Calculated properties

Mg8Pt2Ge (No. 71) | DFT (r2SCAN) | imaginary dielectric function ε2 (interband only) at 0.5 eV: 64 | imaginary dielectric function ε2 (interband only) at 0.75 eV: 38 | imaginary dielectric function ε2 (interband only) at 1 eV: 33 | imaginary dielectric function ε2 (interband only) at 1.25 eV: 29 | imaginary dielectric function ε2 (interband only) at 1.5 eV: 23 | imaginary dielectric function ε2 (interband only) at 2 eV: 16
YFeC (No. 74) | DFT (r2SCAN) | imaginary dielectric function ε2 (interband only) at 0.5 eV: 28 | imaginary dielectric function ε2 (interband only) at 0.75 eV: 26 | imaginary dielectric function ε2 (interband only) at 1 eV: 24 | imaginary dielectric function ε2 (interband only) at 1.25 eV: 21 | imaginary dielectric function ε2 (interband only) at 1.5 eV: 21 | imaginary dielectric function ε2 (interband only) at 2 eV: 13
LaPd2Sb2 (P4/nmm) | DFT (r2SCAN) | imaginary dielectric function ε2 (interband only) at 0.5 eV: 63 | imaginary dielectric function ε2 (interband only) at 0.75 eV: 46 | imaginary dielectric function ε2 (interband only) at 1 eV: 27 | imaginary dielectric function ε2 (interband only) at 1.25 eV: 15 | imaginary dielectric function ε2 (interband only) at 1.5 eV: 13 | imaginary dielectric function ε2 (interband only) at 2 eV: 16
Lu3Cu4Ge4 (No. 71) | DFT (r2SCAN) | imaginary dielectric function ε2 (interband only) at 3 eV: 17 | imaginary dielectric function ε2 (interband only) at 5 eV: 9.0
Zr2Se (No. 12) | DFT (r2SCAN) | imaginary dielectric function ε2 (interband only) at 3 eV: 9.5 | imaginary dielectric function ε2 (interband only) at 5 eV: 8.7
Sr2Mg3Cu2 (No. 12) | DFT (r2SCAN) | imaginary dielectric function ε2 (interband only) at 3 eV: 5.2 | imaginary dielectric function ε2 (interband only) at 5 eV: 2.2
Cu2Ag5Au4 (No. 10) | DFT (r2SCAN) | imaginary dielectric function ε2 (interband only) at 3 eV: 5.9 | imaginary dielectric function ε2 (interband only) at 5 eV: 3.9
Y3Cu2In3 (No. 189) | DFT (r2SCAN) | imaginary dielectric function ε2 (interband only) at 0.5 eV: 37 | imaginary dielectric function ε2 (interband only) at 0.75 eV: 19 | imaginary dielectric function ε2 (interband only) at 1 eV: 29 | imaginary dielectric function ε2 (interband only) at 1.25 eV: 33 | imaginary dielectric function ε2 (interband only) at 1.5 eV: 27 | imaginary dielectric function ε2 (interband only) at 2 eV: 14
La2PdZn (No. 11) | DFT (r2SCAN) | imaginary dielectric function ε2 (interband only) at 3 eV: 8.3 | imaginary dielectric function ε2 (interband only) at 5 eV: 4.5
LaIn2Ge (No. 123) | DFT (r2SCAN) | imaginary dielectric function ε2 (interband only) at 3 eV: 9.0 | imaginary dielectric function ε2 (interband only) at 5 eV: 6.8
BaYbCdP2 (Cmc21) | r2SCAN+rVV10 | imaginary dielectric function ε2 (interband only) at 3 eV: 10 | imaginary dielectric function ε2 (interband only) at 5 eV: 9.5
Ir2B3 (No. 194) | DFT (r2SCAN) | imaginary dielectric function ε2 (interband only) at 3 eV: 11 | imaginary dielectric function ε2 (interband only) at 5 eV: 13
La2YCu6 (No. 191) | DFT (r2SCAN) | imaginary dielectric function ε2 (interband only) at 3 eV: 9.9 | imaginary dielectric function ε2 (interband only) at 5 eV: 4.7
Yb3SbIBr2 (P4/mmm) | r2SCAN+rVV10 | imaginary dielectric function ε2 (interband only) at 3 eV: 3.5 | imaginary dielectric function ε2 (interband only) at 5 eV: 4.2
Sc5IrAu4 (No. 123) | DFT (r2SCAN) | imaginary dielectric function ε2 (interband only) at 0.5 eV: 58 | imaginary dielectric function ε2 (interband only) at 0.75 eV: 20 | imaginary dielectric function ε2 (interband only) at 1 eV: 12 | imaginary dielectric function ε2 (interband only) at 1.25 eV: 8.8 | imaginary dielectric function ε2 (interband only) at 1.5 eV: 7.7 | imaginary dielectric function ε2 (interband only) at 2 eV: 5.5
Zr2RhPd (No. 26) | DFT (r2SCAN) | imaginary dielectric function ε2 (interband only) at 0.5 eV: 71 | imaginary dielectric function ε2 (interband only) at 0.75 eV: 48 | imaginary dielectric function ε2 (interband only) at 1 eV: 34 | imaginary dielectric function ε2 (interband only) at 1.25 eV: 26 | imaginary dielectric function ε2 (interband only) at 1.5 eV: 24 | imaginary dielectric function ε2 (interband only) at 2 eV: 20
Mn3Fe3Ge2 (No. 187) | DFT (r2SCAN) | imaginary dielectric function ε2 (interband only) at 3 eV: 14 | imaginary dielectric function ε2 (interband only) at 5 eV: 9.0
VRu3 (P63/mmc) | DFT (r2SCAN) | imaginary dielectric function ε2 (interband only) at 3 eV: 34 | imaginary dielectric function ε2 (interband only) at 5 eV: 10
ordered BaAg2Sb0.5As1.5 (No. 115) | DFT (r2SCAN) | imaginary dielectric function ε2 (interband only) at 3 eV: 13 | imaginary dielectric function ε2 (interband only) at 5 eV: 7.3
Sr2AlIrO6 (No. 225) | DFT (r2SCAN) | imaginary dielectric function ε2 (interband only) at 3 eV: 2.2 | imaginary dielectric function ε2 (interband only) at 5 eV: 0.91
Sr2Ag4Sn3Bi (No. 115) | DFT (r2SCAN) | imaginary dielectric function ε2 (interband only) at 0.5 eV: 97 | imaginary dielectric function ε2 (interband only) at 0.75 eV: 46 | imaginary dielectric function ε2 (interband only) at 1 eV: 25 | imaginary dielectric function ε2 (interband only) at 1.25 eV: 14 | imaginary dielectric function ε2 (interband only) at 1.5 eV: 9.1 | imaginary dielectric function ε2 (interband only) at 2 eV: 6.6
YIr2Al9 (I41/amd) | DFT (r2SCAN) | imaginary dielectric function ε2 (interband only) at 3 eV: 17 | imaginary dielectric function ε2 (interband only) at 5 eV: 11
RhIr5Ga6 (No. 65) | DFT (r2SCAN) | imaginary dielectric function ε2 (interband only) at 3 eV: 13 | imaginary dielectric function ε2 (interband only) at 5 eV: 6.2
LaMgSi (No. 139) | DFT (r2SCAN) | imaginary dielectric function ε2 (interband only) at 0.5 eV: 37 | imaginary dielectric function ε2 (interband only) at 0.75 eV: 30 | imaginary dielectric function ε2 (interband only) at 1 eV: 21 | imaginary dielectric function ε2 (interband only) at 1.25 eV: 18 | imaginary dielectric function ε2 (interband only) at 1.5 eV: 16 | imaginary dielectric function ε2 (interband only) at 2 eV: 17
Sr2Ni2Cu (No. 166) | r2SCAN+rVV10 | imaginary dielectric function ε2 (interband only) at 0.5 eV: 70 | imaginary dielectric function ε2 (interband only) at 0.75 eV: 32 | imaginary dielectric function ε2 (interband only) at 1 eV: 21 | imaginary dielectric function ε2 (interband only) at 1.25 eV: 14 | imaginary dielectric function ε2 (interband only) at 1.5 eV: 9.2 | imaginary dielectric function ε2 (interband only) at 2 eV: 8.7
HfZrPt6 (P63/mmc) | DFT (r2SCAN) | imaginary dielectric function ε2 (interband only) at 0.5 eV: 12 | imaginary dielectric function ε2 (interband only) at 0.75 eV: 18 | imaginary dielectric function ε2 (interband only) at 1 eV: 21 | imaginary dielectric function ε2 (interband only) at 1.25 eV: 27 | imaginary dielectric function ε2 (interband only) at 1.5 eV: 31 | imaginary dielectric function ε2 (interband only) at 2 eV: 30
Pd9Au2In (P4/mmm) | DFT (r2SCAN) | imaginary dielectric function ε2 (interband only) at 3 eV: 9.6 | imaginary dielectric function ε2 (interband only) at 5 eV: 5.1
Ag4Zn2Al (No. 65) | DFT (r2SCAN) | imaginary dielectric function ε2 (interband only) at 0.5 eV: 77 | imaginary dielectric function ε2 (interband only) at 0.75 eV: 54 | imaginary dielectric function ε2 (interband only) at 1 eV: 29 | imaginary dielectric function ε2 (interband only) at 1.25 eV: 24 | imaginary dielectric function ε2 (interband only) at 1.5 eV: 17 | imaginary dielectric function ε2 (interband only) at 2 eV: 16
SrMg2SnGe (No. 107) | DFT (r2SCAN) | imaginary dielectric function ε2 (interband only) at 0.5 eV: 15 | imaginary dielectric function ε2 (interband only) at 0.75 eV: 8.3 | imaginary dielectric function ε2 (interband only) at 1 eV: 8.2 | imaginary dielectric function ε2 (interband only) at 1.25 eV: 9.3 | imaginary dielectric function ε2 (interband only) at 1.5 eV: 19 | imaginary dielectric function ε2 (interband only) at 2 eV: 18
ZrNb3B4 (Pmm2) | DFT (r2SCAN) | imaginary dielectric function ε2 (interband only) at 3 eV: 16 | imaginary dielectric function ε2 (interband only) at 5 eV: 14
Sr2HfIrO6 (No. 225) | DFT (r2SCAN) | imaginary dielectric function ε2 (interband only) at 3 eV: 0.70 | imaginary dielectric function ε2 (interband only) at 5 eV: 2.5
Np2AsN2 (No. 164) | DFT (r2SCAN) | imaginary dielectric function ε2 (interband only) at 0.5 eV: 21 | imaginary dielectric function ε2 (interband only) at 0.75 eV: 17 | imaginary dielectric function ε2 (interband only) at 1 eV: 13 | imaginary dielectric function ε2 (interband only) at 1.25 eV: 9.5 | imaginary dielectric function ε2 (interband only) at 1.5 eV: 9.0 | imaginary dielectric function ε2 (interband only) at 2 eV: 16